Computed values

Compound & Space group & System & Functional & Result \\
\hline
SnCdSeTe & P4/mmm & - & PET-MAD-S 1.6 (machine-learned potential) & polycrystalline shear modulus in the Voigt-Reuss-Hill approximation 25.82 GPa; modulus of elasticity (Hill average) 66.18 GPa; elastic modulus C11 94.51 GPa; elastic modulus C12 47.23 GPa; elastic modulus C13 21.27 GPa; elastic modulus C33 90.28 GPa \\
HfFeP & Pnma & spin-restricted & r2SCAN meta-GGA & D_calc 10.95 g/cm³; atomisation energy per atom 5.73 eV per atom; density of states at the Fermi level 0.724 per eV per atom \\